- monoclinic EuKO12P4 in P2_1/c, monoclinic: r2SCAN meta-GGA elastic constant C11 94.2 GPa, elastic constant C12 42.4 GPa, elastic constant C13 32.9 GPa, elastic constant C22 99.5 GPa, elastic constant C23 49.6 GPa, elastic constant C33 93.6 GPa
- monoclinic S3SeTaW in Pm, monoclinic: r2SCAN+rVV10 elastic constant C46 3.8 GPa